HSE06+SOC gives the In<sub>0.375</sub>Al<sub>0.625</sub>As<sub>0.625</sub>P<sub>0.375</sub>/In<sub>0.3125</sub>Al<sub>0.1875</sub>Ga<sub>0.5</sub>P heterojunction grown on GaAs(001) a valence-band offset (In<sub>0.375</sub>Al<sub>0.625</sub>As<sub>0.625</sub>P<sub>0.375</sub> minus In<sub>0.3125</sub>Al<sub>0.1875</sub>Ga<sub>0.5</sub>P) of 0.136 eV, a calculated E<sub>g</sub>(In<sub>0.375</sub>Al<sub>0.625</sub>As<sub>0.625</sub>P<sub>0.375</sub>) of 1.883 eV and a calculated E<sub>g</sub>(In<sub>0.3125</sub>Al<sub>0.1875</sub>Ga<sub>0.5</sub>P) of 2.084 eV.